At the B3LYP level, holmium oxysulfide (Ho₂O₂S) [P3̄m1, trigonal] (remark: other calculations of this phase find no net moment) shows a total spin moment of 8.0 μB per formula unit.
According to DFT-r2SCAN, PtAuGaSi [Pmn2₁, orthorhombic] has a total spin moment of 0.00 μB per formula unit.
At the LDA+U level, Eu₃InO [Pm3̄m, cubic] (remark: other calculations of this phase find no net moment) shows a total spin moment of 21.98 μB per formula unit.
At the DFT (LDA) level, MnBeTe₂ [Cm, monoclinic] (remark: not the ground state) shows a total spin moment of 5.00 μB per formula unit.
At the r2SCAN+rVV10 level, TiVO₄ [Pmc2₁, orthorhombic] (remark: other calculations of this phase find no net moment) shows a total spin moment of 1.00 μB per formula unit.
At the DFT-r2SCAN level, tin(II) sulfide (SnS) [P2₁3, cubic] shows a total spin moment of 0.00 μB per formula unit.
According to r2SCAN+rVV10, LiAlCl4 [P-42c] has a total spin moment of 0.00 μB per formula unit.
At the TPSSh level, CrSBr [C2/m] (remark: another spin order may be lower) shows a total spin moment of 3.0 μB per formula unit.
According to DFT-PBEsol, Fe₂GaB₂ [P2/m, monoclinic] (remark: doubtful: it relaxed to a cell whose proportions differ from the given one's by over 8%; another spin order may be lower) has a total spin moment of 2.45 μB per formula unit.
At the DFT-r2SCAN level, RbNbIF₅ [P1, triclinic] shows a total spin moment of 0.00 μB per formula unit.
At the DFT-HSE06 level, LiTa3O8 [Cmmm] shows a total spin moment of 0.00 μB per formula unit.
At the DFT-r2SCAN level, Mg₂Ru₅SiB₂ [P4/mbm, tetragonal] shows a total spin moment of 0.00 μB per formula unit.
At the DFT-PBEsol level, Fe2Si [Fmmm] (remark: another spin order may be lower) shows a total spin moment of 2.26 μB per formula unit.
At the DFT-PBE level, Mn2NiCuBi2 [P-4m2] (remark: another spin order may be lower) shows a total spin moment of 8.85 μB per formula unit.
At the DFT-r2SCAN level, SrPuNbO6 [P-31c] shows a total spin moment of 0.00 μB per formula unit.
According to DFT-r2SCAN, NaSrFe₂F₇ [Imma, orthorhombic] has a total spin moment of 0.00 μB per formula unit.